Computed values

According to PBEsol, CdZn<sub>3</sub>TeS<sub>3</sub> in Amm2 has a cell volume of 361.7 Å³ and a number of atoms in the cell of 16.
According to AM05, PbTiO<sub>2</sub>S in P4mm has a unit cell volume (5 atoms) of 83.32 Å³.
At the r2SCANh level, Sr<sub>16</sub>Ge<sub>15</sub>NbO<sub>48</sub> in Fm-3m shows a conventional cell volume (320 atoms) of 3558 Å³.
At the CHGNet 0.3.0 (machine-learned potential) level, BaSrW<sub>2</sub>O<sub>8</sub> in I-4 shows a volume of the conventional unit cell (24 atoms) of 393.9 Å³ and a volume per atom of 16.41 Å³.